According to r2SCAN, Li2SrSn (Fm-3m) has a net magnetic moment of 0.00 μB/formula unit.

According to r2SCAN, ZnGe<sub>2</sub>Cl<sub>6</sub> (P-31m, no. 162) has a net magnetic moment of 0.00 μB/formula unit.

At the HSE06 level, In<sub>2</sub>O<sub>2</sub>(CO<sub>3</sub>) (Pnma, no. 62) shows a net magnetic moment of 0.00 μB/formula unit.

At the r2SCAN+rVV10 level, CuCF<sub>6</sub> (P2<sub>1</sub>, no. 4) shows a net magnetic moment of 0.00 μB/formula unit.

At the r2SCAN level, Ba3Bi2TeO9 (P-3c1) shows a net magnetic moment of 0.00 μB/formula unit.

At the HSE06 level, Mg<sub>6</sub>NbV<sub>2</sub>Pb<sub>3</sub> (C2/m, no. 12) (remark: another spin order may be lower) shows a net magnetic moment of 3.68 μB/formula unit.

At the r2SCAN level, LaY9Si8 (P21) shows a net magnetic moment of 2.99 μB/formula unit.

According to r2SCAN+rVV10, Sc5ZrN4 (F222) has a net magnetic moment of 0.00 μB/formula unit.

According to r2SCAN, Ti4In3 (I4/mmm) has a net magnetic moment of 0.00 μB/formula unit.

At the PBEsol level, MnNiCu<sub>2</sub> (I4/mmm, no. 139) shows a net magnetic moment of 4.08 μB/formula unit.

According to PBE, Co<sub>6</sub>BGe<sub>4</sub> (P6<sub>3</sub>/mmc, no. 194) has a net magnetic moment of 0.00 μB/formula unit.

At the WC level, La2FeAlO6 (P4/mmm) (remark: doubtful; another spin order may be lower) shows a net magnetic moment of 2.46 μB/formula unit.

At the r2SCAN+U level, Ba2Ti2O5 (Imma) shows a net magnetic moment of 2.00 μB/formula unit.

At the optB88-vdW level, trigonal Mn$_2$HgCdS$_4$ (P3m1) (remark: not the ground state) shows a net magnetic moment of 10.00 μB/formula unit.

According to HSE06, CaGe<sub>4</sub>O<sub>9</sub> (C2, no. 5) has a net magnetic moment of 0.00 μB/formula unit.

According to r2SCAN+rVV10, Ni<sub>2</sub>TeS<sub>3</sub> (R-3m, no. 166) has a net magnetic moment of 0.00 μB/formula unit.

According to mBEEF, Hf<sub>5</sub>FeZn<sub>4</sub> (P4/mmm, no. 123) has a net magnetic moment of 0.45 μB/formula unit.

At the r2SCAN level, Sc<sub>8</sub>MgRu<sub>12</sub>Sn<sub>3</sub> (I4/mmm, no. 139) shows a net magnetic moment of 0.00 μB/formula unit.

At the r2SCAN level, CaNb<sub>3</sub>O<sub>6</sub> (Immm, no. 71) shows a net magnetic moment of 0.00 μB/formula unit.

According to r2SCAN, Fe5CoPt4 (Pmmm) has a net magnetic moment of 19.11 μB/formula unit.

According to PBE+U, Gd3TaO7 (C2221) (remark: other calculations of this phase find no net moment) has a net magnetic moment of 21.00 μB/formula unit.

According to r2SCAN, HfCo2Ga3 (P6/mmm) has a net magnetic moment of 0.00 μB/formula unit.

At the r2SCAN+rVV10 level, ScTi<sub>2</sub>N<sub>2</sub> (R-3m, no. 166) shows a net magnetic moment of 0.00 μB/formula unit.

According to r2SCAN+rVV10, NpOCl<sub>3</sub> (P4<sub>2</sub>/mnm, no. 136) has a net magnetic moment of 0.00 μB/formula unit.

At the LDA level, CoAgAl2 (P4/mmm) shows a net magnetic moment of 0.36 μB/formula unit.

At the PBEsol level, CuMoF<sub>6</sub> (P3, no. 143) (remark: doubtful; another spin order may be lower) shows a net magnetic moment of 1.00 μB/formula unit.

At the r2SCAN+rVV10 level, Th<sub>2</sub>O(PO<sub>4</sub>)<sub>2</sub> (dithorium oxide phosphate) (Cmce, no. 64) shows a net magnetic moment of 0.00 μB/formula unit.

According to r2SCANh, CdBe<sub>15</sub>Se<sub>8</sub>S<sub>8</sub> (Fmm2, no. 42) has a net magnetic moment of 0.00 μB/formula unit.

According to r2SCAN, Be<sub>2</sub>Al<sub>2</sub>CSe<sub>2</sub>S (Pmm2, no. 25) has a net magnetic moment of 0.00 μB/formula unit.

At the r2SCAN level, SrCu<sub>4</sub>Al<sub>2</sub> (I4/mcm, no. 140) shows a net magnetic moment of 0.00 μB/formula unit.

At the r2SCAN+rVV10 level, C<sub>14</sub>H<sub>24</sub>Cu<sub>2</sub>O<sub>18</sub> (P-1, no. 2) shows a net magnetic moment of 1.00 μB/formula unit.

At the PBEsol level, Sr2CoWO6 (Fm-3m) (remark: another spin order may be lower) shows a net magnetic moment of 3.0 μB/formula unit.